- double perovskite Ba2CaOsO6: r²SCAN total spin moment per formula unit 2.0 μB
- cubic Sr3Sc2Si3O12 (Ia-3d): HSE total spin moment per formula unit 0.00 μB
- Sr2Pd3Tl5 (Cmc21): r²SCAN total spin moment per formula unit 0.00 μB
- triclinic V4S6TeSe (P1): rev-vdW-DF2 (remark: another spin order may be lower) total spin moment per formula unit 2.86 μB
- V5As4 (I4/m): r²SCAN total spin moment per formula unit 0.00 μB
- rhombohedral Pd2NiAu (R-3m): r²SCAN total spin moment per formula unit 1.56 μB
- monoclinic Cs2Mn2O3 (P21/c): PBE+U total spin moment per formula unit 0.00 μB
- Cs2RbCuS2 (P42/mnm): r2SCAN+rVV10 total spin moment per formula unit 0.00 μB